Within r²SCAN, tetragonal Nb2VO3 in P4mm is found to have a volume of 11.8 Å³ per atom.
trigonal Zr3S5Te in P3m1 (+3% uniaxial strain along [11-20]) was studied in HSE06+D3(BJ), where its volume equals 22.8 Å³ per atom.
LaPdMnGe2 in I-4m2 (spins parallel) was studied in GGA-PBEsol, where its volume equals 18.7 Å³ per atom.
monoclinic Nb2SeS3 in Cm was studied in HSE06+D3(BJ), where its volume equals 18.8 Å³ per atom.